First-principles data

Compound & Space group & Method & Result \\
\hline
indium(II) oxide & I4/mmm & BLYP & cell volume 161.3 Å³; number of formula units Z 4 \\
gallium(III) antimonide & - & DFT (LDA) & cell volume (Z = 4) 220.9 Å³ \\
ZnMn2CdSe4 & Pm & DFT-PBE & cell volume (8 atoms) 204.9 Å³ \\
Pt3In4 & R-3m & DFT-r2SCAN & cell volume (hexagonal axes) 409.5 Å³; number of atoms in the cell 21 \\
MgCaSrAs2 & Cmc21 & r2SCAN+rVV10 & cell volume (Z = 4) 525.6 Å³ \\
hexagonal strontium monoaluminate & P6322 & MACE-MPA-0 (machine-learned potential) & cell volume 203.0 Å³; number of formula units Z 2; volume per atom 14.50 Å³ \\
Nb4HfN5 & I4/m & PET-OMAD-S (machine-learned potential) & cell volume 215.2 Å³; number of formula units Z 2 \\
Na2(N3)(OCN) & R3m & DFT-r2SCAN & cell volume (hexagonal axes, Z = 3) 338.6 Å³; volume per atom 14.11 Å³ \\